DFT results

formula; space group; theory; remark; result
SrZn2Sb2; P-3m1; PBE+D3(BJ); -; "volume of the conventional unit cell 134.0 Å³; number of atoms in the cell 5"
Co2AgCu3; Pm; PBEsol; -; "volume of the conventional unit cell 72.20 Å³; number of formula units Z 1; volume per atom 12.03 Å³"
Cd(OH)Br; P63mc; r2SCAN+D4; -; "volume of the conventional unit cell 129.0 Å³; number of formula units Z 2; volume per atom 16.13 Å³"
monoclinic Pd3RuSi4; Pm; optPBE-vdW; -; "volume of the conventional unit cell 118.8 Å³; number of atoms in the cell 8"
monoclinic Cl8HfZr; P2; PET-OMat-S+D3(BJ) (machine-learned potential); -; "volume of the conventional unit cell 275.4 Å³; number of formula units Z 1"
cubic K2Se3Sn2; I2_13; r2SCAN; -; "volume of the conventional unit cell 1019 Å³; number of formula units Z 4; volume per atom 36.39 Å³"
tetragonal CdPb4Te5; I4/mmm; GFN1-xTB (tight binding); -; "volume of the conventional unit cell (Z = 2) 600.7 Å³; volume per atom 30.04 Å³"
TeO3; R-3c; rev-vdW-DF2; -; "volume of the conventional unit cell (hexagonal axes) 282.0 Å³; number of atoms in the cell 24; volume per atom 11.75 Å³"
orthorhombic AgAl8AuCu2; C222; EAM (force field); doubtful: it relaxed to a cell whose proportions differ from the given one's by over 8%; volume of the conventional unit cell (24 atoms) 414.5 Å³
RbNa2Au3Sb2; R-3m; LDA; -; "volume of the conventional unit cell (hexagonal axes) 598.3 Å³; number of atoms in the cell 24"
monoclinic AsBi2P3Sb2; Cm; r2SCAN; -; "volume of the conventional unit cell 414.1 Å³; number of formula units Z 2"
Ba2ZrTiO6; Amm2; PBE; -; "volume of the conventional unit cell 287.4 Å³; number of atoms in the cell 20; volume per atom 14.37 Å³"